Simulation summary

With r2SCAN+rVV10, we obtain for the francium tin selenide FrSnSe3 (P-1) a cell volume V (10 atoms) of 345.6 Å³.

Calculations on B2 AlRh (Pm-3m) with optB88-vdW yield a cell volume V of 27.02 Å³ and a number of atoms in the cell of 2.

Calculations on GeRb8S8Sn (F-43m) with PET-OMat-S (machine-learned potential) yield a cell volume V (72 atoms) of 2506 Å³ and a volume per atom of 34.80 Å³.

With WC, we obtain for intermetallic TiTa2Cr (P4/mmm) a cell volume V of 63.09 Å³ and a number of formula units Z of 1.

Calculations on CuAu-ordered CuInTe2 (P-4m2) with r²SCAN yield a cell volume V (Z = 1) of 121.4 Å³.

Calculations on intermetallic FeCo5Zn2 (I4/mmm) with BEEF-vdW yield a cell volume V of 188.9 Å³ and a number of formula units Z of 2.

With r²SCAN, we obtain for Na2CdSiS4 (I-4) a cell volume V (16 atoms) of 385.6 Å³.

Calculations on the lanthanum gold germanide La3Au4Ge4 (Pmmn) with PBEsol yield a cell volume V (Z = 2) of 487.3 Å³.